| compound | symmetry | case | method | result |
|---|---|---|---|---|
| monoclinic PdP2 (palladium diphosphide) | #15 | (1 0 0) surface plane, P termination above Pd | r²SCAN | tensile surface stress τ averaged over in-plane directions -0.3 N/m |
| hexagonal Ag3Au3Zn10 | #189 | - | r²SCAN | real part of the dielectric constant at a wavelength of 633 nm -30; dielectric loss factor ε″ at 633 nm wavelength 24 |